Ba0.492Sr0.508O (space group Fm-3m), random alloy
functional: r²SCAN
alloy formation energy relative to the end members: 25.8 meV/atom
ΔH_mix/[x(1 − x)]: 0.207 eV per shared site
density ρ: 5.54 g/cm^3
deviation from Vegard's law, (V − V_Vegard)/V_Vegard: 0.3 %

Sr0.886Ba0.114O2 (space group I4/mmm), randomly mixed alloy
functional: r²SCAN
remark: The cell didn't keep the structure that is given, since the atoms of one kind of site moved 0.15 Å together, so its values are those of a distorted form
alloy formation energy relative to the end members: 1.2 meV/atom
ΔH_mix/[x(1 − x)]: 0.035 eV per shared site
density ρ: 4.71 g/cm^3
deviation from Vegard's law, (V − V_Vegard)/V_Vegard: 3.5 %

HfSTe (space group P-3m1), random alloy
functional: r2SCAN+rVV10
alloy formation energy relative to the end members: 22.8 meV/atom
ΔH_mix/[x(1 − x)]: 0.137 eV per shared site
density ρ: 6.80 g/cm^3
deviation from Vegard's law, (V − V_Vegard)/V_Vegard: 4.4 %

Ti0.633Zr0.367S3 (space group P21/m), randomly mixed alloy
functional: r2SCAN+rVV10
alloy formation energy relative to the end members: 9.0 meV/atom
ΔH_mix/[x(1 − x)]: 0.155 eV per shared site
density ρ: 3.40 g/cm^3
deviation from Vegard's law, (V − V_Vegard)/V_Vegard: 0.5 %

Mo0.103W0.897S2 (space group R3m), randomly mixed alloy
functional: r2SCAN+rVV10
alloy formation energy relative to the end members: -0.6 meV/atom
ΔH_mix/[x(1 − x)]: -0.020 eV per shared site
density ρ: 7.30 g/cm^3
deviation from Vegard's law, (V − V_Vegard)/V_Vegard: 0.1 %

TiTe1.476Se0.524 (space group P-3m1), randomly mixed alloy
functional: r2SCAN+rVV10
alloy formation energy relative to the end members: 6.1 meV/atom
ΔH_mix/[x(1 − x)]: 0.047 eV per shared site
density ρ: 5.87 g/cm^3
deviation from Vegard's law, (V − V_Vegard)/V_Vegard: 1.2 %

In3Te2Se2 (space group R-3m), randomly mixed alloy
functional: r2SCAN+rVV10
alloy formation energy relative to the end members: 12.0 meV/atom
ΔH_mix/[x(1 − x)]: 0.084 eV per shared site
density ρ: 6.34 g/cm^3
deviation from Vegard's law, (V − V_Vegard)/V_Vegard: 1.2 %

In0.631Ga0.369P (space group F-43m), randomly mixed alloy
functional: r2SCAN+rVV10
alloy formation energy relative to the end members: 19.6 meV/atom
ΔH_mix/[x(1 − x)]: 0.169 eV per shared site
density ρ: 4.59 g/cm^3
deviation from Vegard's law, (V − V_Vegard)/V_Vegard: -0.1 %